1. NbHf4ScSi4(30-1) slab (#6): r²SCAN surface energy 2.3 J/m^2
2. I-42d CuInS2(110) covered by Pnma SrSnO3(001): r²SCAN+rVV10 with HSE06 band edges VBO (SrSnO3 − CuInS2) -2.38 eV, CBO (SrSnO3 − CuInS2) 0.00199 eV
3. Ni9Ba2B6 (#167): r²SCAN formation energy per atom -0.3 eV atom⁻¹
4. Rh5Au (P4/mmm): r²SCAN lowest zone-centre optic mode frequency (negative when imaginary) 72.67 cm-1
5. Ag2Sb (C2/m): r²SCAN spectral width of the hyperbolic regime 0.00 eV, mean imaginary dielectric constant ε₂ due to interband transitions at wavelengths of 800 to 2500 nm 32
6. RhMg2LaSr (#123): r²SCAN Sr 4d partial density of states at the Fermi level per eV per Sr atom 0.72, La 5d partial density of states at the Fermi level per eV per La atom 0.89, La 4f partial density of states at the Fermi level per eV per La atom 0.098, Rh 4d partial density of states at the Fermi level per eV per Rh atom 0.30
7. M'-TaTbO4: r²SCAN stiffness matrix element C11 324 GPa, stiffness matrix element C12 101 GPa, stiffness matrix element C13 131 GPa, stiffness matrix element C22 213 GPa, stiffness matrix element C23 101 GPa, stiffness matrix element C33 329 GPa
8. Sc2ZnIn (P4/mmm): r²SCAN density of states within about 0.2 eV of the Fermi energy 0.671 states/eV per atom, ⟨v_F⟩ 3.159 10⁵ m/s
9. Si (#138): r²SCAN magnetic moment 0.0 μB per atom
10. Y2MnO8As (#119): r²SCAN maximum local magnetic moment 1.44 μ_B, saturation magnetization 0.00 T, energy of the lowest non-ferromagnetic order relative to the ferromagnetic state -1 meV per magnetic atom
11. Zr2CTe (#160): r²SCAN, for its lowest face surface energy 0.97 J/m^2, WF 4.80 eV
12. Ag2Pt5Ni (#139): r²SCAN reflectance at a wavelength of 450 nm 64 %, reflectance at a wavelength of 550 nm 68 %, reflectance at a wavelength of 633 nm 72 %, reflectance at a wavelength of 650 nm 72 %